formula & symmetry & case & functional & result \\
\hline
β-gallium monosulfide & #194 & electron transport & HSE06 + spin-orbit coupling & maximum PF/τ at room temperature 15 ×10¹⁰ W/(m K² s); maximum PF/τ at 600 K 43 ×10¹⁰ W/(m K² s); maximum PF/τ at 900 K 76 ×10¹⁰ W/(m K² s) \\
SnGe3Se3Te & Cm & (010) surface, 4.1 Å film & r2SCAN & calculated smallest direct gap 1.172 eV \\
copper zirconium sulfide (CuZr2S4) & #227 & (100) surface & r²SCAN+rVV10 & surface energy per unit area 0.82 J/m² \\
BaSeBr & Immm & - & PBEsol & calculated VBM–CBM gap 1.50 eV \\